{"compound": "cubic Ti7Rh intermetallic", "space_group": "Im-3m", "method": "r2SCAN, harmonic", "lowest zone-centre optical mode frequency calculated with r2SCAN (negative if imaginary) [cm^-1]": 34, "maximum Γ-point phonon frequency ω_max (r²SCAN, no non-analytic term correction) [cm^-1]": 264, "lowest cell-doubling phonon frequency (r2SCAN, negative if imaginary) [cm^-1]": 64, "largest-magnitude imaginary frequency in the r2SCAN phonon spectrum (shown as negative, 0 if none) [cm^-1]": 0, "highest r2SCAN phonon frequency [cm^-1]": 264, "mode-averaged phonon frequency ω_avg from the r2SCAN meta-GGA [cm^-1]": 163}